First-principles data

| compound | symmetry | system | theory | 50% quantile of the κL-weighted phonon frequency distribution for a 100 nm grain size [cm⁻¹] | 90% quantile of the κL-weighted phonon frequency distribution for a 100 nm grain size [cm⁻¹] |
|---|---|---|---|---|---|
| Cr2SeS3 | P3m1 | at 600 K | r2SCAN+rVV10 | 104 | 181 |
| orthorhombic Sr2GaSbSe5 | Cmc21 | T = 600 K | r2SCAN+rVV10 | 39 | 121 |